rhombohedral RuPt(11-20) surface [No. 166], film 4.1 angstroms in thickness | PET-OMat-S (machine-learned potential) | surface energy per unit area: 2.3 J/m²
tetragonal Sc<sub>2</sub>ZnAl<sub>2</sub>(100) surface [No. 127], film 13.1 angstroms in thickness | LDA (remark: doubtful: it includes the strain energy of another functional's geometry) | surface energy per unit area: 1.7 J/m²
orthorhombic Sr<sub>2</sub>PbGe<sub>2</sub>(100) surface [No. 65], film 4.0 angstroms in thickness | MACE-MPA-0 (machine-learned potential) | surface energy per unit area: 0.6 J/m²
tetragonal NaTaO3 [P4/mbm], (101) surface | r²SCAN | surface energy per unit area: 1.2 J/m²
tetragonal Fe<sub>6</sub>AlGe(113) surface [No. 123] | r²SCAN | surface energy per unit area: 2.1 J/m²
trigonal NaTa<sub>2</sub>CN<sub>2</sub>(01-13) surface [No. 164] | r²SCAN | surface energy per unit area: 1.2 J/m²
orthorhombic ZnBeTe<sub>2</sub>(210) surface [No. 33] | r²SCAN | surface energy per unit area: 0.3 J/m²
cubic TaMn(210) surface [No. 221], without spin polarization | r²SCAN | surface energy per unit area: 3.7 J/m²
tetragonal Co<sub>9</sub>Si<sub>4</sub>B<sub>2</sub>(110) surface [No. 121] | r²SCAN | surface energy per unit area: 2.4 J/m²
orthorhombic Y<sub>3</sub>Ni<sub>2</sub>Si<sub>2</sub>(010) surface [No. 71], film 10.1 angstroms in thickness | LDA (remark: doubtful: it includes the strain energy of another functional's geometry) | surface energy per unit area: 1.7 J/m²
monoclinic LiCa<sub>3</sub>Ni(100) surface [No. 11], without spin polarization | r²SCAN | surface energy per unit area: 0.5 J/m²
monoclinic Ga<sub>5</sub>P<sub>3</sub>Te<sub>3</sub>(13-3) surface [No. 8] | r²SCAN | surface energy per unit area: 0.5 J/m²
Ca2RuNbO7 [Ima2], (101) surface | r²SCAN (remark: may be polar) | surface energy per unit area: 1.1 J/m²
Ti2VTc [Fm-3m], (210) surface | r²SCAN | surface energy per unit area: 2.5 J/m²
trigonal B<sub>2</sub>AsP(10-10) surface [No. 156] | r2SCAN+rVV10 | surface energy per unit area: 1.6 J/m²
tetragonal PdPt<sub>3</sub>S<sub>4</sub>(120) surface [No. 84] | r²SCAN (remark: may be polar) | surface energy per unit area: 1.0 J/m²